DFT results

Q: What does r2SCAN+rVV10, harmonic give for SiO(SeO3) (Pnma)?
A: The r2SCAN frequency of the lowest optical mode at Γ (negative values denote imaginary frequencies) is -12 cm^-1, the highest Γ-point phonon frequency without LO-TO splitting (r2SCAN) is 1262 cm^-1, the min. cell-doubling phonon freq. (r2SCAN, imaginary as negative) is 10 cm^-1 and the maximum phonon wavenumber at the r2SCAN level is 1262 cm^-1.

Task: estimate the r2SCAN meta-GGA result for tetragonal AlRhSc2 (#123).
Answer: Im ε_inter at ħω = 3 eV 11 and Im ε_inter at ħω = 5 eV 10

Task: estimate the r2SCAN meta-GGA result for monoclinic InZn5Mg6 (#10).
Answer: bulk modulus B_0 54 GPa

Task: estimate the r2SCAN+rVV10 result for a cubic SiGe(110)/tetragonal InGaP2(100) [zincblende (110)] junction, coincidence cell 3.
Answer: work of separation per unit interface area 1.73 J/m^2, min. cross-interface atomic distance 2.28 Å and dipole at the interface 0.03 eV

Q: What does HSE06 hybrid DFT give for LiCa4Ga3N6 (Im-3m)?
A: The softest optical mode frequency at q = 0 (negative if unstable) is -147.0 cm^-1.

Task: estimate the r2SCAN+rVV10 with HSE06 band edges result for MoTe2 on SnSe2 (remark: unreliable, as it has next to no gap; this method failed a lab check: barrier for holes).
Answer: ΔE_v (SnSe2 relative to MoTe2) -1.232 eV

Q: What does r2SCAN meta-GGA give for tetragonal Ga3Ag4MgCa2 (#115)?
A: The bulk modulus B_0 is 57 GPa.

Task: estimate the r2SCAN+rVV10 result for RuBr3Cl (Cmcm).
Answer: formation energy relative to the convex hull 0.0 meV atom⁻¹, cohesive energy of the solid 2.96 eV per atom and density 4.76 g/cm3

Q: What does r2SCAN+U give for SrVSi2O7 (Cmcm)?
A: The formation energy relative to the convex hull is 0.0 meV atom⁻¹ and the density is 3.74 g/cm3.
In experiments on it, the density is 3.8 g/cm³ (haradaite).

Task: estimate the HSE06 with spin–orbit coupling result for holes in Cu2MgSiS4 (Pmn21).
Answer: Seebeck coefficient S at T = 900 K and doping concentration 1e+18 cm⁻³ 734 μV/K, Seebeck coefficient S at T = 900 K and doping concentration 1e+19 cm⁻³ 536 μV/K, Seebeck coefficient S at T = 900 K and doping concentration 1e+20 cm⁻³ 342 μV/K and Seebeck coefficient S at T = 900 K and doping concentration 1e+21 cm⁻³ 173 μV/K

Q: What does r2SCAN meta-GGA give for tetragonal Sn4Au4ZrHf2 (#121)?
A: The energy spacing of the two uppermost valence bands is 0.43 eV.

Q: What does r2SCAN meta-GGA give for the (11-21) hexagonal Al3PdNiCoZr3 surface (#174) (top layer CoPd, then Zr and, on the other side, top layer NiAl, then Zr)?
A: The mean E_surf is 1.90 J/m^2 and the mean tensile surface stress averaged over in-plane directions is 1.8 N/m.

Task: estimate the r2SCAN+U result for orthorhombic Ce2BaO4 (#62) (absolute temperature 300 K).
Answer: 100 × F_cubic/F_harmonic at classical thermal displacements 16, four-phonon share of heat-carrying phonon scattering in per cent 11 and Wigner coherence term as a percentage of total κ_L 15

Task: estimate the r2SCAN+rVV10 result for Mg3Hg2Se5 (I-4m2).
Answer: n-type DOS effective mass 0.15 mₑ, N_c at room temperature 1.5e+18 cm⁻³, energy distance from the lowest conduction band to the next 1.97 eV, effective mass of holes 0.87 mₑ, m_h* (DOS) 2.7 mₑ and N_v at room temperature 1.1e+20 cm⁻³

Task: estimate the r2SCAN+U result for monoclinic EuCrP2O8 (#15).
Answer: resistivity–mean free path product along the worst axis 487 ×10⁻¹⁶ Ω m² and transport spin polarization 100 %

Task: estimate the r2SCAN+rVV10 result for orthorhombic TaCuRb2S4 (#70) (absolute temperature 300 K).
Answer: a-axis lattice thermal conductivity 1.7 W m⁻¹ K⁻¹, lattice thermal conductivity along the b axis 0.68 W m⁻¹ K⁻¹ and lattice thermal conductivity along [001] 0.45 W m⁻¹ K⁻¹

Task: estimate the r2SCAN meta-GGA result for tetragonal AlFe2Y2 (#127).
Answer: lightness in the CIE L*a*b* color space 79, CIE a* 1, yellowness (b*) 1 and C* value in CIELAB color space 1

Q: What does r2SCAN+DMFT at 600 K give for orthorhombic VO (#59) (double counting: following, kelvin: 600)?
A: The percentage of magnetic-ion-derived states at the poorer edge of the DMFT gap E_g, reported as 0 if E_g is zero or set by a wide band is 92 %.

Q: What does r2SCAN meta-GGA give for Na2PdP (Cmcm)?
A: The net magnetization is 0.054 T and the spin polarization at E_F is -21 %.

Q: What does r2SCAN meta-GGA give for amorphous Si0.42La0.35Al0.23O1.374N0.224 (remark: a learned potential made the glass)?
A: The E_form is -2.981 eV per atom.

Task: estimate the r2SCAN meta-GGA result for monoclinic LaLiO2 (#14).
Answer: formation energy relative to the convex hull 10 meV atom⁻¹, cohesive energy of the solid 5.83 eV per atom and density 5.64 g/cm3

Task: estimate the r2SCAN meta-GGA result for monoclinic Zn5Cu (#8).
Answer: Cu 3d PDOS per atom integrated over occupied states 9.8, occupied Cu 3d band center relative to the Fermi level -3.48 eV, Zn 3d PDOS per atom integrated over occupied states 10 and occupied Zn 3d band center relative to the Fermi level -8.05 eV

Task: estimate the HSE06 hybrid DFT result for tetragonal Pa2BaNa2O7 (#139).
Answer: theoretical smallest direct gap 5.12 eV, theoretical band gap with SOC 4.58 eV and theoretical lowest direct bandgap including spin-orbit interaction 4.59 eV

Q: What does HSE06 hybrid DFT give for In2SeBrCl3 (Fmm2)?
A: The heat of formation is -0.55 eV per atom.

Task: estimate the r2SCAN meta-GGA result for CaMgAu6 (P4/mmm).
Answer: interband ε_2 averaged over 800–2500 nm 28

Task: estimate the MACE-MPA-0+D3(BJ) (machine-learned potential) result for CdI2-type SiS2 (biaxially strained by +3% in the (0001) plane, cell otherwise fixed).
Answer: softest optical mode frequency at q = 0 (negative if unstable) 216.4 cm^-1

Task: estimate the r2SCAN+U result for tetragonal Ni2MgO4 (#88).
Answer: average volume per atom 9.9 A^3/atom

Task: estimate the r2SCAN meta-GGA result for monoclinic Cs2UO14N4 (#14).
Answer: electronic contribution to the dielectric constant from r2SCAN 2.70

Task: estimate the r2SCAN meta-GGA result for tetragonal Ga2FeS4 (#121) (absolute temperature 600 K).
Answer: 50% thermal conductivity accumulation frequency at 100 nm grain size 65 cm^-1 and 90% thermal conductivity accumulation frequency at 100 nm grain size 122 cm^-1

Task: estimate the r2SCAN meta-GGA result for rhombohedral GaIn3N3Sb (#160).
Answer: theoretical VBM–CBM gap 0.00 eV

Q: What does r2SCAN meta-GGA give for tetragonal Ni9ScSb2 (#123)?
A: The density of states at the Fermi level is 0.36 per eV per atom.

Task: estimate the r2SCAN meta-GGA result for Li2SrCrN3 (Pbca).
Answer: electric field gradient V_zz at Sr -7.35 ×10²¹ V/m², EFG asymmetry parameter η at the Sr site 0.22, magnitude of e²qQ/h at the Sr site 54.2 MHz, position of the highest-frequency peak in the strontium NQR spectrum 8.99 MHz, electric field gradient V_zz at Cr -3.67 ×10²¹ V/m² and EFG asymmetry parameter η at the Cr site 0.59